{"formula": "NdBi15SbOSe10", "sg": "Pm", "case": "(001) facet", "xc": "r2SCAN meta-GGA", "r2SCAN E_ads(H2, molecular) [eV]": -0.12}